{"compound": "Ti₄CO₅", "space_group": "C2/m", "method": "PBEsol+DMFT at 600 K, paramagnetic", "DMFT mass renormalization": 1.20, "coefficient of the T-linear electronic heat capacity per formula unit in DMFT [mJ/(mol K²)]": 12.4, "instantaneous local moment from dynamical mean-field theory [μ_B]": 1.389, "DMFT persistent local moment [μ_B]": 0.11, "DMFT-calculated electronic gap of the paramagnet [eV]": 0.0}